Simulation summary

Sn3MgS4 in Pm-3m | DFT (LDA) | cell volume 175.2 Å³ | number of formula units Z 1 | volume per atom 21.90 Å³
cubic HeAlF₃ in Pm3̄m, #221 | r2SCAN+rVV10 | cell volume (5 atoms) 46.90 Å³ | volume per atom 9.380 Å³
trigonal Al₃BAs₄ in P3m1, #156 | DFT-PBEsol | cell volume (Z = 1) 164.2 Å³
B2 TmZn | RPBE | cell volume (2 atoms) 45.32 Å³ | volume per atom 22.66 Å³
monoclinic RbTaSI₄ in C2, #5 | DFT-PBEsol | cell volume (14 atoms) 510.1 Å³
orthorhombic ordered Sc₀.₈In₀.₂N in Immm, #71 | SevenNet-0+D3(BJ) (machine-learned potential) | cell volume 228.8 Å³ | number of atoms in the cell 20 | volume per atom 11.44 Å³
Ti6C3SO in C2 | DFT-r2SCAN | cell volume 263.3 Å³ | number of formula units Z 2
orthorhombic AlTi in Cmme, #67 | PET-OMAD-S (machine-learned potential) | cell volume 129.5 Å³ | number of atoms in the cell 8 | volume per atom 16.18 Å³
antiperovskite Gd₃AlC | SevenNet-0 (machine-learned potential) | cell volume 120.3 Å³ | number of atoms in the cell 5
rhombohedral Cs₂Ti₂O₅ in R3̄m, #166 | DFT-r2SCAN | cell volume (hexagonal axes) 538.9 Å³ | number of formula units Z 3
orthorhombic Cs₂ZrTe₃ in Cmcm, #63 | r2SCAN+rVV10 | cell volume (24 atoms) 1059 Å³
tetragonal Ti₂VCu in P4₂/mmc, #131 | HSE03 | cell volume (Z = 2) 115.2 Å³
Ge2Ga2Te5 in P-3m1 | DFT (LDA) | cell volume (9 atoms) 225.2 Å³
monoclinic La₂AsO₂ in C2/m, #12 | DFT-HSE06 | cell volume 448.6 Å³ | number of formula units Z 4
sillenite Bi₁₂GeO₂₀ | DFT-HSE06 | cell volume 1066 Å³ | number of formula units Z 2 | volume per atom 16.15 Å³
Na2Ge4O9 in Pca21 | SevenNet-0 (machine-learned potential) | cell volume 766.0 Å³ | number of formula units Z 4